First-principles data

Within PBEsol, TiNbVBi (I4/mmm) is found to have a unit-cell volume (Z = 4) of 283.6 Å³ and a volume per atom of 17.72 Å³.
BaTiO (Cmcm) was studied in r²SCAN, where its unit-cell volume (120 atoms) equals 3098 Å³ and its volume per atom equals 25.82 Å³.
A15 trivanadium silicide (Pm$\bar{3}$n) was studied in PET-OMat-S (machine-learned potential), where its unit-cell volume equals 104.0 Å³ and its number of formula units Z equals 2.
V5Co (Cmmm) was studied in PET-OMat-S (machine-learned potential), where its unit-cell volume equals 153.7 Å³ and its number of atoms in the cell equals 12.
iron sesquioxide (Fe$_{2}$O$_{3}$) (R$\bar{3}$c) was studied in rigid-ion Morse (force field), where its unit-cell volume (hexagonal axes, Z = 6) equals 285.1 Å³.
Within r²SCAN+rVV10, Y$_{6}$Pt$_{2}$Te$_{3}$S (C2/m) is found to have a unit-cell volume of 634.8 Å³, a number of formula units Z of 2 and a volume per atom of 26.45 Å³.
In$_{2}$AlGaSb$_{3}$As (Amm2) was studied in PET-OMat-S+D3(BJ) (machine-learned potential), where its unit-cell volume equals 482.6 Å³ and its number of atoms in the cell equals 16.
Within r²SCAN, ZrSnO$_{4}$ (I4$_{1}$/a) is found to have a unit-cell volume of 275.1 Å³ and a number of formula units Z of 4.
BaSrPdAg (F$\bar{4}$3m) was studied in PET-OMAD-S (machine-learned potential), where its unit-cell volume (16 atoms) equals 448.5 Å³ and its volume per atom equals 28.03 Å³.
Within PBEsol, ZrTiGeSi$_{3}$ (C2) is found to have a unit-cell volume of 185.5 Å³ and a number of formula units Z of 2.
Within HSE06, Ca2CoPtN2 (Pmmm) is found to have a unit-cell volume of 93.45 Å³ and a number of formula units Z of 1.
Within r²SCAN, MnFeAl$_{4}$ (P4/mmm) is found to have a unit-cell volume (6 atoms) of 79.98 Å³.